First-principles data

When orthorhombic NbWPd2 [Pmmm] is calculated with PBEsol, the lowest zone-center optical phonon frequency (negative if imaginary) is 101.2 cm^-1, the electron-phonon coupling constant λ is 0.369 and the electron mean free path at room temperature is 8.289 nm.
We ran r2SCAN on rhombohedral V3Mo3Au2 [R32] (with the lattice vectors of V3Mo3Ni2) and found that its lowest zone-center optical phonon frequency (negative if imaginary) is 104.0 cm^-1.
When monoclinic Ru3Co2Ni2 [Cm] is calculated with PBEsol, the lowest zone-center optical phonon frequency (negative if imaginary) is 136.0 cm^-1.
We ran PET-MAD-S 1.6 (machine-learned potential) on monoclinic ordered PbCdS1.5Te0.5 [Cm] and found that its lowest zone-center optical phonon frequency (negative if imaginary) is 34.84 cm^-1.
When orthorhombic LaCuSe2 [Pmma] (with the lattice vectors of LaCuS2) is calculated with PBEsol, the lowest zone-center optical phonon frequency (negative if imaginary) is -40.78 cm^-1.
When tetragonal LiSr2CuO4 [P4/mmm] is calculated with SevenNet-0 (machine-learned potential), the lowest zone-center optical phonon frequency (negative if imaginary) is 91.26 cm^-1.
When tetragonal Ti5Ni3 [P4/mmm] is calculated with PBEsol, the lowest zone-center optical phonon frequency (negative if imaginary) is 80.23 cm^-1.
We ran r2SCAN on tetragonal Sc2AgAl [P4/mmm] and found that its lowest zone-center optical phonon frequency (negative if imaginary) is 115.8 cm^-1.
When tetragonal HfTiTaN3 [I4mm] is calculated with MACE-MPA-0 (machine-learned potential), the lowest zone-center optical phonon frequency (negative if imaginary) is 90.86 cm^-1.
We ran PBEsol on monoclinic SiO2 (silica) [C2] and found that its lowest zone-center optical phonon frequency (negative if imaginary) is 48.28 cm^-1, its ⟨ε∞⟩ is 2.060 and its mean long-wavelength refractive index is 1.435. In the lab, SiO2 (quartz) shows a refractive index of 1.544 (at 589 nm, uniaxial crystal). In the lab, SiO2 (α-quartz, P3121) shows an electronic permittivity of 2.4.
We ran PET-OMat-S+D3(BJ) (machine-learned potential) on 2H-strontium nickelate and found that its lowest zone-center optical phonon frequency (negative if imaginary) is -37.76 cm^-1.
When rhombohedral NaIBr6 [R-3] is calculated with PBEsol+SOC, the lowest zone-center optical phonon frequency (negative if imaginary) is 34.83 cm^-1.